First-principles data

tetragonal LaCo4Zn8 (space group #139) was studied in r2SCAN meta-GGA, where its magnetization M equals 0.0 μB/atom.

rhombohedral CaReF6 (space group #148) was studied in r2SCAN meta-GGA, where its magnetization M equals 0.4 μB/atom.

monoclinic Sr2RhSe3F (space group #11) was studied in r2SCAN meta-GGA, where its magnetization M equals 0.0 μB/atom.

Within r2SCAN meta-GGA, rhombohedral Sm2Mn2Fe15 (space group #166) (remark: 4f moments left out) is found to have a magnetization M of 2.4 μB/atom.

Within r2SCAN meta-GGA, MnRhPtAl (space group I-4m2) is found to have a magnetization M of 0.0 μB/atom.

Ca3GaN3 (space group P63/m) was studied in HSE06 hybrid DFT, where its magnetization M equals 0.0 μB/atom.

trigonal BaIrPdO6 (space group #149) ((0001) biaxial strain, ε = -0.8%) was studied in DFT-LDA, where its magnetization M equals 0.3 μB/atom.

Within DFT (PBEsol), the rhombohedral CuO2Br(11-20) surface (space group #166) (6.3 Å thick film) is found to have a magnetization M of 0.0 μB/atom.